DFT results

r2SCAN+rVV10 with HSE06 band edges gives a perovskite LaLuO₃(001)/rhombohedral NaHF₂(011̄2) junction a VBO (film relative to the substrate) of 4.85 eV and a CBO (film relative to the substrate) of 1.99 eV.